* monoclinic CsRbCoCl₄ (cesium rubidium cobalt chloride) (space group No. 11): r2SCAN+U+rVV10 volume of the unit cell (14 atoms) 427.8 Å³
* monoclinic AuAlSe₂ (gold aluminum selenide) (space group No. 12): HSE06 volume of the unit cell (Z = 2) 183.9 Å³
* tetragonal KSrP (potassium strontium phosphide) (space group No. 129): PBE volume of the unit cell 218.3 Å³, number of formula units Z 2
* triclinic C₁₁H₉N₅O₆ (space group No. 2): r2SCAN+rVV10 volume of the unit cell 593.3 Å³, number of formula units Z 2
* orthorhombic ordered Hg₀.₂₅Zn₀.₇₅Te (space group No. 38): PBEsol volume of the unit cell (16 atoms) 472.4 Å³
* GdMgPd2 (space group Fm-3m): PBE volume of the unit cell (16 atoms) 315.8 Å³
* 4H-Ge (space group P63/mmc): r2SCAN volume of the unit cell (8 atoms) 182.4 Å³
* TaMoSi2C4 (space group P3m1): HSE06 volume of the unit cell 95.05 Å³, number of atoms in the cell 8
* monoclinic HfSnO₄ (hafnium tin oxide) (space group No. 15): PBEsol volume of the unit cell (24 atoms) 270.7 Å³
* rhombohedral AgVO₃ (silver vanadium oxide) (space group No. 148): SCAN volume of the unit cell (hexagonal axes, 30 atoms) 353.7 Å³
* hexagonal Ba₃CaTiWO₉ (space group No. 186): r2SCAN volume of the unit cell 448.8 Å³, number of formula units Z 2
* hexagonal SiHBr₃ (space group No. 173): vdW-DF-cx (remark: doubtful: it relaxed to a cell whose proportions differ from the given one's by over 8%) volume of the unit cell (Z = 2) 297.7 Å³, volume per atom 29.77 Å³
* Be(HF2)2 (space group I-42d): PBE volume of the unit cell (Z = 4) 420.0 Å³
* monoclinic intermetallic Zr₄Mo (space group No. 12): EAM (force field) volume of the unit cell 211.7 Å³, number of formula units Z 2
* Zn2VO(AsO4)2 (space group Cc): r2SCAN+U+rVV10 volume of the unit cell 762.7 Å³, number of atoms in the cell 56
* orthorhombic SnGeSi₄ (space group No. 20): LDA volume of the unit cell (Z = 4) 530.7 Å³
* monoclinic WVGe₂Si₂ (space group No. 8): SevenNet-0 (machine-learned potential) volume of the unit cell (Z = 2) 169.8 Å³
* orthorhombic Cd₃S₂Se (space group No. 36): PBEsol volume of the unit cell 618.9 Å³, number of formula units Z 4, volume per atom 25.79 Å³
* orthorhombic intermetallic Ru₃NiCu₃ (space group No. 42): SevenNet-0 (machine-learned potential) volume of the unit cell 360.9 Å³, number of atoms in the cell 28
* monoclinic Ba₂LaSbO₆ (space group No. 12): r2SCAN volume of the unit cell (20 atoms) 323.2 Å³, volume per atom 16.16 Å³
* monoclinic Li₂₄CrNb₇O₃₂ (lithium chromium niobium oxide) (space group No. 8): r2SCAN volume of the unit cell 1169 Å³, number of formula units Z 2, volume per atom 9.130 Å³
* Na3Nb3O6(BO3)2 (space group Cc): r2SCAN volume of the unit cell 945.6 Å³, number of formula units Z 4
* cubic SrCaAlTaO₆ (space group No. 216): LDA volume of the unit cell (Z = 4) 447.2 Å³, volume per atom 11.18 Å³
* trigonal Rb₃Ge₂TaO₈ (space group No. 164): r2SCAN volume of the unit cell 230.6 Å³, number of formula units Z 1